Calculated properties

formula, space group, theory, result
Cu4Fe3Ni, P-4m2, DFT-HSE06, conventional cell volume (8 atoms) 98.32 Å³
In4PAs3, P-43m, DFT-PBEsol, conventional cell volume 219.8 Å³; number of formula units Z 1
Sn4GeSi3, Cm, DFT-r2SCAN, conventional cell volume 439.6 Å³; number of atoms in the cell 16; volume per atom 27.47 Å³
SrEuMnO4, I4mm, r2SCANh, conventional cell volume 179.2 Å³; number of atoms in the cell 14; volume per atom 12.80 Å³
CaIn2GaAl, I-4m2, PBEsol+D3(BJ), conventional cell volume 228.6 Å³; number of formula units Z 2
InAlO3, R3c, SevenNet-0 (machine-learned potential), conventional cell volume (hexagonal axes) 316.8 Å³; number of formula units Z 6; volume per atom 10.56 Å³
AlVO4, I-43d, DFT-r2SCAN, conventional cell volume 1295 Å³; number of formula units Z 12; volume per atom 17.98 Å³
HfTi3O8, P-4m2, MACE-MPA-0 (machine-learned potential), conventional cell volume 126.9 Å³; number of formula units Z 1; volume per atom 10.57 Å³